r2SCAN run on BiMnO3 [C2/c], (001) surface, ending in half a plane of O over BiO finished: electron work function = 4.15 eV
LDA run on Ta3Al intermetallic [Cmcm], (110)-oriented surface finished: electron work function = 4.42 eV
r2SCAN run on ThCr2Si2-type SrCo2Si2 [I4/mmm], (103) surface, ending in Co over Si finished: electron work function = 3.49 eV
r2SCAN run on ordered Ti5Ge1.5Si1.5(10-10) [P-62m] finished: electron work function = 4.57 eV